{"compound": "tetragonal V3NiAu", "space_group": "No. 107", "method": "r²SCAN", "electric field gradient Vzz at Ni [×10²¹ V/m²]": -3.09, "asymmetry parameter η of the Ni EFG tensor": 0.12, "magnitude of the Ni quadrupole coupling constant [MHz]": 12.1, "Ni NQR frequency ν_NQR (highest line) [MHz]": 6.07}
{"compound": "rhombohedral InTiSe2", "space_group": "No. 160", "method": "r²SCAN", "electric field gradient Vzz at In [×10²¹ V/m²]": 11.0, "asymmetry parameter η of the In EFG tensor": 0.00, "magnitude of the In quadrupole coupling constant [MHz]": 205, "In NQR frequency ν_NQR (highest line) [MHz]": 34.2, "electric field gradient Vzz at Ti [×10²¹ V/m²]": -2.00, "asymmetry parameter η of the Ti EFG tensor": 0.00}
{"compound": "orthorhombic Sc2CoNiGa", "space_group": "No. 44", "method": "r²SCAN", "electric field gradient Vzz at Sc [×10²¹ V/m²]": -2.13, "asymmetry parameter η of the Sc EFG tensor": 0.87, "magnitude of the Sc quadrupole coupling constant [MHz]": 11.3, "Sc NQR frequency ν_NQR (highest line) [MHz]": 2.22, "electric field gradient Vzz at Co [×10²¹ V/m²]": 3.91, "asymmetry parameter η of the Co EFG tensor": 0.63}
{"compound": "hexagonal BaAg3Te3", "space_group": "No. 176", "method": "r²SCAN+rVV10", "electric field gradient Vzz at Te [×10²¹ V/m²]": -20.2, "asymmetry parameter η of the Te EFG tensor": 0.82}
{"compound": "Ti2W2Rh", "space_group": "I4/mmm", "method": "r²SCAN", "electric field gradient Vzz at Ti [×10²¹ V/m²]": -0.05, "asymmetry parameter η of the Ti EFG tensor": 0.00, "magnitude of the Ti quadrupole coupling constant [MHz]": 0.310, "Ti NQR frequency ν_NQR (highest line) [MHz]": 0.066, "electric field gradient Vzz at W [×10²¹ V/m²]": 10.3, "asymmetry parameter η of the W EFG tensor": 0.00}
{"compound": "triclinic Nb2V4W5", "space_group": "No. 2", "method": "r²SCAN", "electric field gradient Vzz at Nb [×10²¹ V/m²]": -5.42, "asymmetry parameter η of the Nb EFG tensor": 0.39, "magnitude of the Nb quadrupole coupling constant [MHz]": 42.0, "Nb NQR frequency ν_NQR (highest line) [MHz]": 6.90}
{"compound": "LaCoZn2Ga", "space_group": "P4/mmm", "method": "r²SCAN", "electric field gradient Vzz at Ga [×10²¹ V/m²]": -13.9, "asymmetry parameter η of the Ga EFG tensor": 0.00, "magnitude of the Ga quadrupole coupling constant [MHz]": 57.4, "Ga NQR frequency ν_NQR (highest line) [MHz]": 28.7}
{"compound": "tetragonal BaSrCl2F2", "space_group": "No. 99", "method": "r²SCAN", "electric field gradient Vzz at Ba [×10²¹ V/m²]": -2.09, "asymmetry parameter η of the Ba EFG tensor": 0.00, "magnitude of the Ba quadrupole coupling constant [MHz]": 11.9, "Ba NQR frequency ν_NQR (highest line) [MHz]": 5.95, "electric field gradient Vzz at Sr [×10²¹ V/m²]": 1.90, "asymmetry parameter η of the Sr EFG tensor": 0.00}
{"compound": "Nb3PN", "space_group": "Cmcm", "method": "r²SCAN", "electric field gradient Vzz at P [×10²¹ V/m²]": -2.00, "asymmetry parameter η of the P EFG tensor": 0.21, "electric field gradient Vzz at N [×10²¹ V/m²]": -1.45, "asymmetry parameter η of the N EFG tensor": 0.91, "magnitude of the N quadrupole coupling constant [MHz]": 0.715, "N NQR frequency ν_NQR (highest line) [MHz]": 0.698}
{"compound": "orthorhombic nickel carbonate", "space_group": "No. 62", "method": "r²SCAN+U", "electric field gradient Vzz at Ni [×10²¹ V/m²]": -1.30, "asymmetry parameter η of the Ni EFG tensor": 0.61, "magnitude of the Ni quadrupole coupling constant [MHz]": 5.10, "Ni NQR frequency ν_NQR (highest line) [MHz]": 2.70, "electric field gradient Vzz at C [×10²¹ V/m²]": 3.26, "asymmetry parameter η of the C EFG tensor": 0.01}
{"compound": "monoclinic Au7In2Ge2", "space_group": "No. 12", "method": "r²SCAN", "electric field gradient Vzz at In [×10²¹ V/m²]": -6.01, "asymmetry parameter η of the In EFG tensor": 0.11, "magnitude of the In quadrupole coupling constant [MHz]": 112, "In NQR frequency ν_NQR (highest line) [MHz]": 18.7, "electric field gradient Vzz at Ge [×10²¹ V/m²]": -8.10, "asymmetry parameter η of the Ge EFG tensor": 0.22}
{"compound": "monoclinic Y2MgIr2", "space_group": "No. 15", "method": "r²SCAN", "electric field gradient Vzz at Y [×10²¹ V/m²]": 6.93, "asymmetry parameter η of the Y EFG tensor": 0.82, "electric field gradient Vzz at Mg [×10²¹ V/m²]": -2.84, "asymmetry parameter η of the Mg EFG tensor": 0.31, "magnitude of the Mg quadrupole coupling constant [MHz]": 13.7, "Mg NQR frequency ν_NQR (highest line) [MHz]": 4.02}